r²SCAN+rVV10 predicts that orthorhombic Y<sub>5</sub>Al<sub>2</sub>Sb<sub>2</sub> (space group Cmce) has an elastic constant (C11) of 124 GPa, an elastic constant (C12) of 37.4 GPa, an elastic constant (C13) of 35.4 GPa, an elastic constant (C22) of 129 GPa, an elastic constant (C23) of 34.2 GPa and an elastic constant (C33) of 127 GPa.
r²SCAN+U gives tetragonal GaCrSnO<sub>6</sub> (space group P4<sub>2</sub>nm) an elastic constant (C11) of 258 GPa, an elastic constant (C12) of 169 GPa, an elastic constant (C13) of 158 GPa, an elastic constant (C33) of 431 GPa, an elastic constant (C44) of 107 GPa and an elastic constant (C66) of 194 GPa.
DFT (r2SCAN) gives CaBi2HfO6 (space group R3) a nearest neighbours (Hf–O) of 2.04 Å, a nearest neighbours (Bi–O) of 2.22 Å and a nearest neighbours (Ca–O) of 2.27 Å.
r²SCAN+rVV10 predicts that triclinic C<sub>34</sub>H<sub>42</sub>Si<sub>4</sub> (space group P-1) has a distance to the next valence band of 0.90 eV.
DFT (r2SCAN) gives tetragonal CaMnCoC<sub>2</sub> (space group I-4m2) a bulk modulus of 119 GPa.
DFT (r2SCAN) gives trigonal Na<sub>3</sub>LiZn<sub>2</sub>H<sub>8</sub> (space group P-3m1) a nearest neighbours (Zn–H) of 1.58 Å, a nearest neighbours (Li–H) of 1.95 Å and a nearest neighbours (Na–H) of 2.14 Å.
r²SCANh gives CoHgC4N4Se3S (space group P1) (on the lattice of CdHgC4N4Se3S) a net magnetic moment of 0.21 μB per atom.
r²SCAN+rVV10 predicts that orthorhombic KTl<sub>2</sub>TaS<sub>4</sub> (space group Pmn2<sub>1</sub>) has a volume of 31.5 Å³ per atom.
DFT (r2SCAN) predicts that orthorhombic Sr<sub>3</sub>Ca<sub>4</sub>Sn<sub>3</sub>N<sub>2</sub> (space group Cmmm) has a reflectance (450 nm) of 38 %, a reflectance (550 nm) of 40 %, a reflectance (633 nm) of 36 % and a reflectance (650 nm) of 38 %.
r²SCAN + spin-orbit coupling gives tetragonal ScTiFe<sub>2</sub> (space group P4/mmm) an orbital moments (spins along c, Sc) of -0.002 μB and an orbital moments (spins along a, Sc) of -0.002 μB.
DFT (r2SCAN) predicts that cubic Mg<sub>6</sub>Ni<sub>16</sub>As<sub>7</sub> (space group Fm-3m) has a nearest neighbours (Ni–As) of 2.33 Å and a nearest neighbours (Mg–Ni) of 2.74 Å.
hybrid DFT (HSE06) predicts that rhombohedral Mg<sub>2</sub>P<sub>2</sub>Se<sub>6</sub> (space group R-3) has an electronic permittivity of 5.84, a refractive index of 2.42, a birefringence of 0.422, a reflectance below the gap of 0.172 and an electronic polarisability of 35.2 Å³ per formula unit.
r²SCAN+rVV10 gives a-Si<sub>30</sub>N<sub>17</sub>O<sub>10</sub>H<sub>43</sub> (at.%, density 2.040 g/cm³) (remark: a learned potential made the glass; this method failed its lab check; its conductivities tend to be low) a Allen-Feldman thermal conductivity at 300 K of 0.564 W/(m K) and a thermal diffusivity at 300 K of 0.306 mm²/s.
DFT (r2SCAN) predicts that TaNb5W4 (space group P4/mmm) has a formation energy of -0.02 eV per atom.
DFT (r2SCAN) gives Ba2SrAu2 (space group P4/mbm) a bulk modulus of 27 GPa.
DFT (r2SCAN) predicts that trigonal Co<sub>2</sub>Ni<sub>7</sub> (space group P-31m) has an elastic constant (C11) of 412 GPa, an elastic constant (C12) of 148 GPa, an elastic constant (C13) of 116 GPa, an elastic constant (C33) of 423 GPa, an elastic constant (C44) of 85.5 GPa and an elastic constant (C15) of 40.5 GPa.
DFT (r2SCAN) gives Ca2PtO4 (space group Pbam) (at 300 K) a lattice thermal conductivity (a) of 8.4 W/(m K), a lattice thermal conductivity (b) of 11 W/(m K) and a lattice thermal conductivity (c) of 30 W/(m K).
DFT (r2SCAN) predicts that rhombohedral PdPt<sub>3</sub>Al<sub>4</sub> (space group R3) has an interband ε2 (3 eV) of 15 and an interband ε2 (5 eV) of 6.9.
DFT (LDA) gives orthorhombic C<sub>2</sub>N<sub>2</sub>S<sub>2</sub>Se (space group Pnma) (pressure: 1 GPa) a hole mass (harmonic mean over directions) of 2.030 m_e.
DFT (r2SCAN) gives monoclinic RbGd(SO<sub>4</sub>)<sub>2</sub> (space group P2/c) a hole mass (at 3° from c) of 9.7 m_e and a hole mass (along b) of 31 m_e.
r²SCAN+U+rVV10 gives monoclinic KFe<sub>2</sub>PdCl<sub>8</sub> (space group C2/m) a mean electron effective mass of 12.00 electron masses.
DFT (r2SCAN) predicts that orthorhombic La<sub>5</sub>CoZn<sub>2</sub> (space group Pbam) has a colour CIELAB (L*) of 82, a colour CIELAB (a*) of -2, a colour CIELAB (b*) of 1 and a colour CIELAB (C*) of 2.
r²SCAN+rVV10 predicts that recoil-free γ-ray resonance absorption by neptunium-237 in monoclinic Cs<sub>2</sub>Y<sub>2</sub>NpSe<sub>6</sub> (space group C2/m) has an isomer shift against NpAl2 (Np) of -1 mm/s.
DFT (r2SCAN) gives rhombohedral Cr<sub>2</sub>AlC (space group R3m) a mean linear thermal expansion (100 K) of 3.4 ppm/K, a mean linear thermal expansion (200 K) of 7.5 ppm/K, a mean linear thermal expansion (300 K) of 9.5 ppm/K, a mean linear thermal expansion (400 K) of 10.4 ppm/K, a mean linear thermal expansion (500 K) of 11.0 ppm/K and a mean linear thermal expansion (700 K) of 11.5 ppm/K. Measurements on Cr2AlC (211 MAX phase, P63/mmc) find a linear thermal expansion coefficient of 13.3 10⁻⁶/K (polycrystal, dilatometry).